## AgScZrSe4 [Imma]
r2SCAN+rVV10 results
lattice vibrational entropy at 50 K: 37.8 J/(mol K)
lattice vibrational entropy at 100 K: 102.2 J/(mol K)
lattice vibrational entropy at 200 K: 200.2 J/(mol K)
lattice vibrational entropy at 298 K: 265.3 J/(mol K)
lattice vibrational entropy at 600 K: 384.3 J/(mol K)
lattice vibrational entropy at 1000 K: 472.5 J/(mol K)

## CdInBr3 [Pnma]
r2SCAN+rVV10 results
lattice vibrational entropy at 50 K: 62.5 J/(mol K)
lattice vibrational entropy at 100 K: 128.0 J/(mol K)
lattice vibrational entropy at 200 K: 208.0 J/(mol K)
lattice vibrational entropy at 298 K: 256.5 J/(mol K)
lattice vibrational entropy at 600 K: 343.0 J/(mol K)
lattice vibrational entropy at 1000 K: 406.5 J/(mol K)

## CsCl-type IrGa [Pm-3m]
r2SCAN results
lattice vibrational entropy at 50 K: 7.2 J/(mol K)
lattice vibrational entropy at 100 K: 24.8 J/(mol K)
lattice vibrational entropy at 200 K: 52.6 J/(mol K)
lattice vibrational entropy at 298 K: 71.2 J/(mol K)
lattice vibrational entropy at 600 K: 105.2 J/(mol K)
lattice vibrational entropy at 1000 K: 130.4 J/(mol K)

## Ba2BiScO6 [Fm-3m]
r2SCAN results
lattice vibrational entropy at 50 K: 22 J/(mol K)
lattice vibrational entropy at 100 K: 77 J/(mol K)
lattice vibrational entropy at 200 K: 178 J/(mol K)
lattice vibrational entropy at 298 K: 256 J/(mol K)
lattice vibrational entropy at 600 K: 413 J/(mol K)
lattice vibrational entropy at 1000 K: 537 J/(mol K)

## Ge3TeSe2 [P3m1]
r2SCAN+rVV10 results
lattice vibrational entropy at 50 K: 39.6 J/(mol K)
lattice vibrational entropy at 100 K: 106.2 J/(mol K)
lattice vibrational entropy at 200 K: 197.4 J/(mol K)
lattice vibrational entropy at 298 K: 255.0 J/(mol K)
lattice vibrational entropy at 600 K: 358.2 J/(mol K)
lattice vibrational entropy at 1000 K: 433.8 J/(mol K)

## BaSr3S4 [P4/mmm]
r2SCAN+rVV10 results
lattice vibrational entropy at 50 K: 29.6 J/(mol K)
lattice vibrational entropy at 100 K: 98.4 J/(mol K)
lattice vibrational entropy at 200 K: 208.8 J/(mol K)
lattice vibrational entropy at 298 K: 282.4 J/(mol K)
lattice vibrational entropy at 600 K: 418.4 J/(mol K)
lattice vibrational entropy at 1000 K: 519.2 J/(mol K)

## TaVO5 [P4/n]
r2SCAN results
lattice vibrational entropy at 50 K: 10.5 J/(mol K)
lattice vibrational entropy at 100 K: 35.7 J/(mol K)
lattice vibrational entropy at 200 K: 90.3 J/(mol K)
lattice vibrational entropy at 298 K: 136.5 J/(mol K)
lattice vibrational entropy at 600 K: 237.3 J/(mol K)
lattice vibrational entropy at 1000 K: 321.3 J/(mol K)

## CaMoO4 [I41/amd]
r2SCAN results
lattice vibrational entropy at 50 K: 10.8 J/(mol K)
lattice vibrational entropy at 100 K: 39.0 J/(mol K)
lattice vibrational entropy at 200 K: 93.0 J/(mol K)
lattice vibrational entropy at 298 K: 135.0 J/(mol K)
lattice vibrational entropy at 600 K: 223.2 J/(mol K)
lattice vibrational entropy at 1000 K: 295.2 J/(mol K)
expt.: CaMoO4 (I41/a): standard entropy 29.3 cal/(mol K) (298 K)

## SrAlIO6 [P-31c]
r2SCAN results
lattice vibrational entropy at 50 K: 9.9 J/(mol K)
lattice vibrational entropy at 100 K: 36.9 J/(mol K)
lattice vibrational entropy at 200 K: 97.2 J/(mol K)
lattice vibrational entropy at 298 K: 152.1 J/(mol K)
lattice vibrational entropy at 600 K: 280.8 J/(mol K)
lattice vibrational entropy at 1000 K: 388.8 J/(mol K)

## Mo5B3 [I4/mcm]
r2SCAN results
lattice vibrational entropy at 50 K: 5.6 J/(mol K)
lattice vibrational entropy at 100 K: 35.2 J/(mol K)
lattice vibrational entropy at 200 K: 105.6 J/(mol K)
lattice vibrational entropy at 298 K: 164.0 J/(mol K)
lattice vibrational entropy at 600 K: 288.0 J/(mol K)
lattice vibrational entropy at 1000 K: 385.6 J/(mol K)

## ZnPdO3 [R-3]
r2SCAN results
lattice vibrational entropy at 50 K: 5.0 J/(mol K)
lattice vibrational entropy at 100 K: 21.0 J/(mol K)
lattice vibrational entropy at 200 K: 58.0 J/(mol K)
lattice vibrational entropy at 298 K: 91.5 J/(mol K)
lattice vibrational entropy at 600 K: 166.0 J/(mol K)
lattice vibrational entropy at 1000 K: 226.5 J/(mol K)

## NaC2O3N2H3 [P2_1/m]
r2SCAN results
lattice vibrational entropy at 50 K: 14 J/(mol K)
lattice vibrational entropy at 100 K: 47 J/(mol K)
lattice vibrational entropy at 200 K: 107 J/(mol K)
lattice vibrational entropy at 298 K: 154 J/(mol K)
lattice vibrational entropy at 600 K: 268 J/(mol K)
lattice vibrational entropy at 1000 K: 377 J/(mol K)